First-principles data

| crystal | functional | remark | result |
|---|---|---|---|
| amorphous 51.5Al$_2$O$_3$·28.8TiO$_2$·19.7BaO | r2SCAN+rVV10 | a learned potential made the glass; this method failed its lab check; its conductivities tend to be low | κ$_{AF}$ at 100 K 0.437 W m-1 K-1; κ$_{AF}$ at 150 K 0.659 W m-1 K-1; κ$_{AF}$ at 200 K 0.825 W m-1 K-1; κ$_{AF}$ at 250 K 0.948 W m-1 K-1; κ$_{AF}$ at 400 K 1.16 W m-1 K-1; κ$_{AF}$ at 500 K 1.22 W m-1 K-1 |
| a-Sn$_6$Ge$_{21}$Te$_{38}$Se$_{35}$ | r2SCAN+rVV10 | a learned potential made the glass; this method failed its lab check; its conductivities tend to be low | κ$_{AF}$ at 100 K 0.119 W m-1 K-1; κ$_{AF}$ at 150 K 0.124 W m-1 K-1; κ$_{AF}$ at 200 K 0.126 W m-1 K-1; κ$_{AF}$ at 250 K 0.127 W m-1 K-1; κ$_{AF}$ at 400 K 0.128 W m-1 K-1; κ$_{AF}$ at 500 K 0.128 W m-1 K-1 |
| a-Ge$_{15}$As$_{16}$Te$_{69}$ | r2SCAN+rVV10 | a learned potential made the glass; this method failed its lab check; its conductivities tend to be low | κ$_{AF}$ at 100 K 0.122 W m-1 K-1; κ$_{AF}$ at 150 K 0.126 W m-1 K-1; κ$_{AF}$ at 200 K 0.127 W m-1 K-1; κ$_{AF}$ at 250 K 0.128 W m-1 K-1; κ$_{AF}$ at 400 K 0.129 W m-1 K-1; κ$_{AF}$ at 500 K 0.129 W m-1 K-1 |
| a-Hf$_{0.59}$Al$_{0.41}$O$_{0.735}$N$_{0.706}$ | r2SCAN+rVV10 | a learned potential made the glass; this method failed its lab check; its conductivities tend to be low | κ$_{AF}$ at 100 K 0.345 W m-1 K-1; κ$_{AF}$ at 150 K 0.492 W m-1 K-1; κ$_{AF}$ at 200 K 0.613 W m-1 K-1; κ$_{AF}$ at 250 K 0.708 W m-1 K-1; κ$_{AF}$ at 400 K 0.871 W m-1 K-1; κ$_{AF}$ at 500 K 0.925 W m-1 K-1 |
| amorphous 52.7La$_2$O$_3$·47.3ZrO$_2$ | r2SCAN+rVV10 | a learned potential made the glass; this method failed its lab check; its conductivities tend to be low | κ$_{AF}$ at 600 K 0.837 W m-1 K-1 |
| a-(Al$_2$O$_3$)$_{0.82}$(Y$_2$O$_3$)$_{0.18}$ | r2SCAN+rVV10 | a learned potential made the glass; this method failed its lab check; its conductivities tend to be low | κ$_{AF}$ at 600 K 1.51 W m-1 K-1 |
| amorphous In50Si30W20 oxide | r2SCAN+rVV10 | a learned potential made the glass; this method failed its lab check; its conductivities tend to be low | κ$_{AF}$ at 100 K 0.347 W m-1 K-1; κ$_{AF}$ at 150 K 0.439 W m-1 K-1; κ$_{AF}$ at 200 K 0.500 W m-1 K-1; κ$_{AF}$ at 250 K 0.542 W m-1 K-1; κ$_{AF}$ at 400 K 0.614 W m-1 K-1; κ$_{AF}$ at 500 K 0.639 W m-1 K-1 |
| amorphous H50N18Si17C15 at 1.943 g/cm³ | r2SCAN+rVV10 | a learned potential made the glass; this method failed its lab check; its conductivities tend to be low | κ$_{AF}$ at 600 K 0.948 W m-1 K-1 |